Ge4Se9 (space group Pca21), Sb on Se's site, site 4a at 0.15 0.34 0.48
functional: HSE06
0–0 transition energy for hole capture starting from charge state -1: 1.73 eV
reorganisation energy λ for hole capture by a centre of charge -1: 0.30 eV
mean energy of the phonons coupled to hole capture by a centre of charge -1: 26 meV
classical activation barrier to radiationless hole capture at a centre of charge -1: 1.73 eV
peak emission energy Eem for hole capture at charge -1 (if radiative): 1.43 eV
emission linewidth at 300 K for hole capture by the -1 charge state: 0.30 eV

Lu₄Zr₃O₁₂ (space group P-1, no. 2)
functional: r2SCAN
u_rms(O) along a at 298 K: 0.074 angstrom
root-mean-square displacement of oxygen atoms along b at 298 K: 0.075 angstrom
root mean square atomic displacement (O, ∥ c, 298 K): 0.083 angstrom

calcium metavanadate (CaV₂O₆) (space group C2/m, no. 12)
functional: PBE+U
remark: it relaxed far from the starting structure
high-frequency dielectric constant ε∞: 3.70

Pd₂CuGa (space group I4/mmm, no. 139)
functional: r2SCAN
Bader partial charge averaged over Pd sites: -0.41 e
Bader partial charge averaged over Cu sites: 0.21 e
Bader partial charge averaged over Ga sites: 0.62 e

chalcopyrite BeGeAs₂
functional: r²SCAN+rVV10
volumetric mass density: 4.90 g/cm³
E_hull (compound itself excluded from the hull): -66 meV per atom
cohesive energy Ec: 3.76 eV/atom

Ta₂Co₂AlSb (space group I-42d, no. 122)
functional: r2SCAN
remark: without LO-TO splitting
highest optical phonon frequency at Γ: 356 1/cm

La2MgRh3Sn4 (space group P-4m2)
functional: r2SCAN
La 5d partial density of states at the Fermi level per eV per La atom: 0.76
La 4f partial density of states at the Fermi level per eV per La atom: 0.092
Rh 4d partial density of states at the Fermi level per eV per Rh atom: 0.69
Sn 5s partial density of states at the Fermi level per eV per Sn atom: 0.028
Sn 5p partial density of states at the Fermi level per eV per Sn atom: 0.51

C₁₈H₂₂N₂O₁₀ (space group P-1, no. 2)
functional: r²SCAN+rVV10
number of electrons in occupied 2p states per N atom: 4.1
occupied N 2p band centre relative to the VBM: -5.79 eV